Computed values

Task: estimate the hybrid DFT (HSE06) result for the GdY15O24(001) surface (C2) (YO2 termination above O, 2 Y, O, YO2, YO3 and 2 Y, from the bulk band edges).
Answer: surface IP 5.94 eV

Q: What does DFT (r2SCAN) give for the (001) surface of BeGeAs2 (I-42d) (ending in half a plane of As over BeGe, from the bulk band edges)?
A: The surface IP is 5.31 eV.

Task: estimate the hybrid DFT (HSE06) result for the LaEr3S6(30-1) surface (P21/m) (2 S termination above S, from the bulk band edges) (remark: 4f levels left out).
Answer: surface IP 6.64 eV

Q: What does r2SCAN+rVV10 give for the V2O5(001) surface (C2/m) (O termination above V, from the bulk band edges)?
A: The surface IP is 8.75 eV.

Task: estimate the TM result for the KAgSe(100) surface (P4/nmm) (17.8 Å slab).
Answer: surface IP 3.64 eV

Task: estimate the hybrid DFT (HSE06) result for the spinel MgCr2O4(110) surface (half a layer of O termination above half a layer of Cr, half a layer of O and MgCrO2, from the bulk band edges).
Answer: surface IP 6.75 eV

Task: estimate the DFT (r2SCAN) result for the Na5VO5(100) surface (Pbcm) (half a layer of Na2O2 termination above 2 O, from the bulk band edges).
Answer: surface IP 3.91 eV

Task: estimate the hybrid DFT (HSE06) result for the Ca3Mg2Cu2As4(10-12) surface (P-3m1) (half a layer of Ca termination above Cu, from the bulk band edges).
Answer: surface IP 2.95 eV

Q: What does r2SCAN+rVV10 give for the ScSbS3(001) surface (P21/m) (2 S termination above Sb, from the bulk band edges)?
A: The surface IP is 5.71 eV.

Q: What does DFT (r2SCAN) give for the (110) surface of chalcopyrite MgSiAs2 (I-42d)?
A: The surface IP is 5.47 eV.

Task: estimate the HSEsol result for the (010) surface of Rb2ZrCl4Br2 (C2/m) (14.5 Å film).
Answer: surface IP 7.82 eV

Task: estimate the hybrid DFT (HSE06) result for the (010) surface of BiMg2O2(PO4) (Cmcm) (ending in 2 O over P, from the bulk band edges).
Answer: surface IP 9.05 eV

Q: What does hybrid DFT (HSE06) give for the double perovskite Ca2MgWO6(010) surface (O termination above O, from the bulk band edges)?
A: The surface IP is 8.06 eV.

Q: What does HSE06@PBE give for the scheelite-type BaWO4(001) surface (9.4 Å slab)?
A: The surface IP is 8.13 eV.

Task: estimate the hybrid DFT (HSE06) result for the Sr4Ti3IrO12(110) surface (P4/m) (Sr4O4 termination above 2 O, from the bulk band edges).
Answer: surface IP 3.39 eV

Task: estimate the r2SCAN+D3(BJ) result for a sheet of BaSeS (Cmcm) (2 layers).
Answer: surface IP 4.79 eV